Calculations on BaAg5Al2 (Immm) with DFT-r2SCAN yield an average partial charge on barium by Bader partitioning of 1.26 e, an average partial charge on silver by Bader partitioning of -0.66 e and an average partial charge on aluminum by Bader partitioning of 1.02 e. With DFT-r2SCAN, we obtain for Nb2Co2InSb (I-42d) a cv at 298 K of 0.256 J/g·K.